| Compound | Space group | Case | Method | Result |
|---|---|---|---|---|
| orthorhombic calcium lead telluride (CaPb2Te3) | Immm, No. 71 | uniaxial strain ε = -1% along [010] | DFT (r2SCAN) | d_max from Ca to its first coordination shell 3.216 Å; ⟨ε_⊥⟩ 0.082 % |
| Ba3Sr2CaPd3Ag3 | C2 | +2% biaxial strain in the (100) plane | DFT (r2SCAN) | d_max from Ca to its first coordination shell 3.662 Å; (100) out-of-plane strain -1.336 % |